DFT results

DFT-PBEsol gives CdGa4Bi4Se in R3m a unit cell volume (hexagonal axes) of 930.8 Å³ and a number of formula units Z of 3.